Calculated properties

HSE06+BSE predicts that CsO2I (C2/c, no. 15) has a ground-state direct-exciton binding energy of 1.378 eV.

HSE06+BSE predicts that VIn3O7 (R3m, no. 160) (biaxially strained by -2% in the (0001) plane) has a ground-state direct-exciton binding energy of 1.383 eV, an energy of the lowest optically active exciton of 3.488 eV and an index of refraction n at a wavelength of 589 nm accounting for electron-hole attraction of 2.048.

G0W0+BSE gives AlB4N5 (I-4m2, no. 119) (+1% axial strain in the [110] direction) a ground-state direct-exciton binding energy of 0.375 eV and an index of refraction n at a wavelength of 589 nm accounting for electron-hole attraction of 2.141.

HSE06+BSE gives post-aragonite BaCO3 a ground-state direct-exciton binding energy of 2.101 eV, an energy of the lowest optically active exciton of 5.770 eV and an index of refraction n at a wavelength of 589 nm accounting for electron-hole attraction of 1.847. As measured, BaCO3 (Pnma) has a refractive index of 1.6 (pigment).

HSE06+BSE gives WAl2O6 (P-31m, no. 162) (biaxially strained by -2.4% in the (0001) plane) a ground-state direct-exciton binding energy of 1.080 eV, an energy of the lowest optically active exciton of 3.427 eV and an index of refraction n at a wavelength of 589 nm accounting for electron-hole attraction of 2.317.

HSE06+BSE gives GaLuB2O6 (R-3, no. 148) (remark: doubtful) a ground-state direct-exciton binding energy of 1.592 eV, an energy of the lowest optically active exciton of 5.707 eV and an index of refraction n at a wavelength of 589 nm accounting for electron-hole attraction of 1.917.